DFT results

* SrLaIr4Ge4 (P4/mmm, tetragonal): r2SCAN elastic constant C11 251 GPa, elastic constant C12 95.1 GPa, elastic constant C13 71.9 GPa, elastic constant C33 158 GPa, elastic constant C44 80.6 GPa, elastic constant C66 106 GPa
* Mg2RhAg (P4/mmm, tetragonal): r2SCAN elastic constant C11 144 GPa, elastic constant C12 72.0 GPa, elastic constant C13 76.0 GPa, elastic constant C33 98.7 GPa, elastic constant C44 61.0 GPa, elastic constant C66 67.0 GPa
* C8H10N14O4 (P-1, triclinic): r2SCAN+rVV10 elastic constant C24 0.3 GPa, elastic constant C25 -0.1 GPa, elastic constant C26 -1.1 GPa, elastic constant C34 -11.7 GPa, elastic constant C35 -6.4 GPa, elastic constant C36 0.2 GPa
* Ca4Ti3SnSi4O20 (P-1, triclinic): r2SCAN elastic constant C44 80.2 GPa, elastic constant C55 72.1 GPa, elastic constant C66 87.8 GPa, elastic constant C14 3.0 GPa, elastic constant C15 -36.9 GPa, elastic constant C16 -44.7 GPa
* ilmenite-type CuVO3 (R-3): r2SCAN elastic constant C15 -10.0 GPa
* La9AlSn2 (P4/mmm, tetragonal): r2SCAN elastic constant C11 65.2 GPa, elastic constant C12 29.3 GPa, elastic constant C13 29.4 GPa, elastic constant C33 64.4 GPa, elastic constant C44 30.1 GPa, elastic constant C66 29.0 GPa
* C4H12F2Ga2N2O8P2 (P-1, triclinic): r2SCAN+rVV10 elastic constant C45 0.0 GPa, elastic constant C46 5.6 GPa, elastic constant C56 2.8 GPa
* Li2Ta2O3F6 (P3_121, trigonal): r2SCAN elastic constant C11 87.5 GPa, elastic constant C12 36.1 GPa, elastic constant C13 28.1 GPa, elastic constant C33 73.0 GPa, elastic constant C44 10.4 GPa, elastic constant C14 -3.5 GPa
* CaAg(SeO3)2 (C2/c, monoclinic): r2SCAN elastic constant C44 4.1 GPa, elastic constant C55 13.0 GPa, elastic constant C66 2.6 GPa, elastic constant C15 0.7 GPa, elastic constant C25 -5.0 GPa, elastic constant C35 -5.6 GPa
* CaFeO2Cl (C2/m, monoclinic): r2SCAN+U elastic constant C44 16.1 GPa, elastic constant C55 31.7 GPa, elastic constant C66 46.7 GPa, elastic constant C15 2.3 GPa, elastic constant C25 1.3 GPa, elastic constant C35 7.7 GPa
* CaIn2SnO6 (R3, rhombohedral): r2SCAN elastic constant C15 8.9 GPa
* Ti4Pd15Au (P4/mmm, tetragonal): r2SCAN elastic constant C11 265 GPa, elastic constant C12 152 GPa, elastic constant C13 150 GPa, elastic constant C33 262 GPa, elastic constant C44 99.3 GPa, elastic constant C66 114 GPa